Simulation summary

* CaLaIn4 (F-43m, #216): DFT-PBEsol volume of the unit cell (Z = 4) 629.8 Å³, volume per atom 26.24 Å³
* FePt (P4/nmm, #129): DFT-r2SCAN (remark: doubtful: it relaxed to a cell whose proportions differ from the given one's by over 8%) cell volume V (Z = 2) 55.62 Å³